Computed values

Calculations on SnInV4Ta2 (space group P4/mmm) with r2SCAN meta-GGA yield a unit cell volume (8 atoms) of 133.4 Å³.